Calculations on the 155Gd Mössbauer resonance in tetragonal Al3CuGd in #107 with r²SCAN yield an isomer shift against a source in SmPd3 (Gd) of 0.56 mm/s, a quadrupole coupling (Gd) of 3.44 mm/s, a field gradient Vzz (Gd) of 7.82 ×10²¹ V/m² and a field gradient's asymmetry (Gd) of 0.01.